DFT results

Q: What does DFT-PBEsol give for CaPd4P2 [P42/mnm]?
A: The conventional cell volume is 219.2 Å³, the number of atoms in the cell is 14 and the volume per atom is 15.66 Å³.